Computed values

Q: What does DFT (r2SCAN) give for Ir5V4Ti (Pmma, #51)?
A: The magnetic moment is 0.72 μB per formula unit.

Task: estimate the r²SCAN+U+rVV10 result for Fe2Ba3O5Br2 (I213, #199).
Answer: magnetic moment 0.00 μB per formula unit

Q: What does r²SCAN+rVV10 give for Bi2Ba5 (C2/c, #15)?
A: The magnetic moment is 0.00 μB per formula unit.

Q: What does DFT (r2SCAN) give for PtMg8Pr (P4/m, #83) (remark: 4f moments left out)?
A: The magnetic moment is 0.00 μB per formula unit.

Q: What does rMGGAC give for Fe6CGe2 (P-62m, #189) (remark: another spin order may be lower)?
A: The magnetic moment is 13.35 μB per formula unit.

Q: What does DFT (r2SCAN) give for SrBaBr4 (P21/m, #11)?
A: The magnetic moment is 0.00 μB per formula unit.

Task: estimate the DFT (PBEsol) result for L21 AlCo2Mn.
Answer: magnetic moment 4.01 μB per formula unit

Task: estimate the r²SCAN+U result for W2CoLi2O8 (P-1, #2).
Answer: magnetic moment 0.00 μB per formula unit